Simulation summary

When Al8 Cr4 Dy1 (space group #139) is calculated with r2SCAN, the Dy 5d partial density of states at the Fermi level per eV per Dy atom is 0.42, the Cr 3d partial density of states at the Fermi level per eV per Cr atom is 0.41 and the Al 3p partial density of states at the Fermi level per eV per Al atom is 0.14.